DFT results

We ran PBEsol on CaPdF6 [No. 225] (remark: doubtful) and found that its directionally averaged hole effective mass (harmonic mean) is 4.413 mₑ.

We ran r2SCAN+rVV10 on a substitutionally disordered alloy of Cd0.375Ge0.625Se [No. 62] (remark: The cell didn't keep the structure that is given, since its atoms moved up to 3.0 Å from their sites and it was strained by 4%, so its values are those of a distorted form) and found that its ΔHf is -0.30 eV atom⁻¹.